Simulation summary

Ba4LaSn3O12 (space group Im-3m) by r²SCAN → energy above hull 74 meV/atom, cohesive energy 5.34 eV/atom, states at Fermi level 0.46 per eV per atom, unenhanced Sommerfeld coefficient 21.8 mJ/(mol K²), density 6.60 g/cm³, formation energy with spin-orbit coupling -2.541 eV/atom
La₂RuSn₂ (space group C2/m) by r²SCAN → energy above hull 63 meV/atom, cohesive energy 4.82 eV/atom, states at Fermi level 0.76 per eV per atom, unenhanced Sommerfeld coefficient 9.00 mJ/(mol K²), density 7.51 g/cm³, formation energy with spin-orbit coupling -0.684 eV/atom
Al₈Au₄BaSi (space group I4/mmm) by r²SCAN → energy above hull 0.0 meV/atom, cohesive energy 4.03 eV/atom, states at Fermi level 0.24 per eV per atom, unenhanced Sommerfeld coefficient 8.0 mJ/(mol K²), density 7.18 g/cm³, formation energy with spin-orbit coupling -0.556 eV/atom
Ag₃GeMg₂ (space group P6₃/mmc) by r²SCAN → energy above hull 99 meV/atom, cohesive energy 2.73 eV/atom, states at Fermi level 0.23 per eV per atom, unenhanced Sommerfeld coefficient 3.24 mJ/(mol K²), density 6.64 g/cm³